Within r²SCAN, Ho3Mn2Ni7 (space group R-3m) (remark: 4f moments left out) is found to have a net moment per formula unit of 0.00 μB.

Al3Si2As3 (space group Pmn21) was studied in r²SCAN, where its total spin moment per formula unit equals 0.00 μB.

Within r2SCAN0, anti-CdCl2-type diyttrium carbide is found to have a total spin moment of 0.00 μB per formula unit.

Within r²SCAN, cubic AgCoP (space group F-43m) (remark: another spin order may be lower) is found to have a total magnetic moment of 1.69 μB per formula unit.

tetragonal VMnFe6 (space group P4/mmm) was studied in r²SCAN, where its net magnetic moment equals 16.3 μB/formula unit.

Within r²SCAN, orthorhombic zinc tin nitride (space group Pmc21) is found to have a total magnetic moment of 0.00 μB/formula unit.

Within r²SCAN, orthorhombic Y2Th2FeC3 (space group Immm) is found to have a magnetic moment per formula unit of 0.00 μB.

orthorhombic mercuric iodide (space group Pna21) was studied in r2SCAN+D4, where its net moment per formula unit equals 0.00 μB.

Within r²SCAN, cubic La2AlCrO6 (space group Fm-3m) is found to have a magnetic moment of 0.00 μB per formula unit.

Within r²SCAN, orthorhombic BaZn3O4 (space group Pmc21) is found to have a magnetic moment of 0.00 μB/formula unit.

rhombohedral Cd4TeS3 (space group R3m) was studied in r²SCAN, where its net magnetic moment per formula unit equals 0.00 μB.

monoclinic Zr5GaBi (space group C2/m) was studied in r²SCAN, where its magnetic moment equals 0.00 μB per formula unit.

C12H14Fe2N4O4S2 (space group P-1) was studied in r2SCAN+rVV10, where its total magnetic moment equals 0.00 μB per formula unit.

cubic Pt3Cd (space group Pm-3m) was studied in r²SCAN, where its magnetic moment equals 0.00 μB per formula unit.

orthorhombic Zr2VN3 (space group Immm) was studied in GGA-PBEsol (remark: other calculations of this phase find no net moment), where its net moment equals 1.19 μB/formula unit.

Within r2SCAN+rVV10, monoclinic Co2GeTe5 (space group P2/m) (remark: the magnetic order is undecided) is found to have a magnetic moment of 0.61 μB/formula unit.

orthorhombic MnCoB2 (space group Pmc21) was studied in GGA-PBE, where its total spin moment equals 1.96 μB per formula unit.

Li2BeGeO4 (space group Pc) was studied in r²SCAN, where its magnetic moment equals 0.00 μB/formula unit.

rhombohedral CaLa3H2 (space group R3m) was studied in r²SCAN, where its magnetic moment equals 0.00 μB/formula unit.

Within r2SCAN+rVV10, BaSrSiSe4 (space group P21/m) is found to have a net moment of 0.00 μB/formula unit.

Within GGA-PBEsol, tetragonal Pt4NiCu3 (space group P4/mmm) (remark: another spin order may be lower) is found to have a net moment per formula unit of 1.55 μB.

Within HSE, LiYZr7O16 (space group F-43m) is found to have a magnetic moment of 0.00 μB/formula unit.

triclinic Be7HgSi8As4P12 (space group P1) was studied in HSE, where its total spin moment equals 0.00 μB/formula unit.

CsReF6 (space group P-1) was studied in r2SCAN+rVV10 (remark: the magnetic order is undecided), where its total spin moment per formula unit equals 2.0 μB.